Calculated properties

With r2SCAN, we obtain for Hf₂TaRh₅ in Pbam an absorption of a small sphere in water (400 to 700 nm) of 11 μm²/μm³ and an absorption of a small sphere in water (700 to 1350 nm) of 4.4 μm²/μm³.

Calculations on the (001) surface of CaIr₂Si₂ in Pnma with r2SCAN yield a work function of 3.78 eV.

Calculations on Sc₃Pd₄Zn in R-3m with r2SCAN yield a resistivity times mean free path along worst axis of 10.4 ×10⁻¹⁶ Ω m².

Calculations on holes in the valence band of Ta₂O₅ in C2 with r²SCAN + SOC yield a Seebeck coefficient at 300 K (doping 1e+18 per cm³) of 563 μV/K, a Seebeck coefficient at 300 K (doping 1e+19 per cm³) of 366 μV/K, a Seebeck coefficient at 300 K (doping 1e+20 per cm³) of 184 μV/K and a Seebeck coefficient at 300 K (doping 1e+21 per cm³) of 82 μV/K.

Calculations on a statistically disordered mixed crystal of TaNbO₅ in C2/c with r2SCAN yield an energy of formation of -2.99 eV/atom.

With r2SCAN, we obtain for V2O5 in Cc (remark: signs depend on the cell's orientation) a Pockels coefficient (r23) of -2.23 pm/V, a Pockels coefficient (r21) of -1.73 pm/V, a Pockels coefficient (r53) of -0.49 pm/V and a Pockels coefficient (r13) of 0.11 pm/V.

With r²SCAN and r²SCAN+rVV10, we obtain for ordered WSe₁.₅S₀.₅ in P-6m2 (remark: signs depend on the cell's orientation) a Pockels coefficient (r22) of 0.16 pm/V.

Calculations on VAu₃ in Pm-3m with SOGGA yield a volume of 16.4 Å³/atom.

With r²SCAN+rVV10, we obtain for Sr₃BiN in Pm-3m a mean electron mass of 0.28 m_e.

With r2SCAN, we obtain for RbBrF₆ in R-3m (remark: has imaginary modes) an electronic permittivity of 2.34, a refractive index of 1.53, a birefringence of 0.032, a reflectance below the gap of 0.044, an electronic polarisability of 9.71 Å³ per formula unit and a highest polar longitudinal frequency of 600 cm-1.

With r2SCAN, we obtain for Ru₂Al₃ in I4/mmm a states at the Fermi level per eV per atom of its element (Ru 4d) of 0.30 and a states at the Fermi level per eV per atom of its element (Al 3p) of 0.14.

Calculations on Ta₄Nb₄MnFe in Cmmm (uniaxial strain ε = +2.4% along [010]) with HSE06 yield a density of states within about 0.2 eV of the Fermi level of 0.553 states/eV per atom and a uniaxial stress, positive in tension of 4.819 GPa.

Calculations on Ag₃NiF₆ in P2₁/c with r²SCAN+U yield a density of 6.16 g/cm³ and an energy above competing phases of 12 meV/atom.

Calculations on Ba2Mg3Ga2 in C2/m with r2SCAN yield an elastic constant (C11) of 52.5 GPa, an elastic constant (C12) of 23.0 GPa, an elastic constant (C13) of 13.1 GPa, an elastic constant (C22) of 59.0 GPa, an elastic constant (C23) of 16.5 GPa and an elastic constant (C33) of 51.9 GPa.

Calculations on BaCuSi₂ in R-3m with PET-OMAD-S (machine-learned potential) yield a lowest optical phonon at the zone centre (negative if imaginary) of 117.9 cm⁻¹.

Calculations on MoTaS₄ in P-6m2 (uniaxial strain ε = -1% along [0001]) with PBEsol+DMFT yield a largest lasting moment of a d shell in the paramagnet of 0.000 μB, a largest instantaneous moment of a d shell of 1.741 μB and a mass enhancement of the quasiparticles of 1.006.

Calculations on Ca₂Zn₃In in Cm with r2SCAN yield a permittivity at 633 nm (ε1) of -11 and a permittivity at 633 nm (ε2) of 24.

Calculations on Ti2VSi2 in P4/mbm with r2SCAN yield a states at the Fermi level per eV per atom of its element (Ti 3d) of 0.55, a states at the Fermi level per eV per atom of its element (V 3d) of 0.70 and a states at the Fermi level per eV per atom of its element (Si 3p) of 0.053.

With r2SCAN, we obtain for ordered Hf₀.₅Zr₀.₅Fe in P4/mmm an interband ε2 (0.5 eV) of 34, an interband ε2 (0.75 eV) of 39, an interband ε2 (1 eV) of 40, an interband ε2 (1.25 eV) of 33, an interband ε2 (1.5 eV) of 26 and an interband ε2 (2 eV) of 22.

Calculations on a selenium-on-tellurium substitution (SeTe) (next to 3 Ca and 3 La) in CaLa₃Te₄ in P6₃/mmc (12.5% Se-doped) with WC yield a density of states within about 0.4 eV of the Fermi level of 0.613 states/eV per atom.

With HSE06, we obtain for Y2NBi in P4/nmm (-2% biaxial strain in the (110) plane) a calculated band gap of 0.00 eV.

Calculations on amorphous C₅₃H₁₉Si₁₉O₉ (ρ = 2.348 g/cm³) with r²SCAN+rVV10 (remark: a learned potential made the glass) yield a harmonic heat capacity (500 K) of 1.21 J/(g K) and a harmonic heat capacity (600 K) of 1.33 J/(g K).

Calculations on C2N2Se in Cmce with HSE06 yield a calculated band gap of 4.84 eV.

Calculations on Ca(NH2)2 in P21/c with r2SCAN yield a mean on site force constant (Ca) of 124 N/m, a mean on site force constant (N) of 514 N/m and a mean on site force constant (H) of 249 N/m.